Calculated properties

formula  symmetry  case  method  result
MoPt3  I4/mmm, No. 139  elements: metals  DFT (r2SCAN)  minimum swap energy ΔE_swap over pairs of unlike atoms 0.55 eV
MgNiPt2O6  Cmmm, No. 65  -  hybrid DFT (HSE06)  calculated minimum direct energy gap 2.78 eV; calculated electronic band gap Eg with SOC included 2.69 eV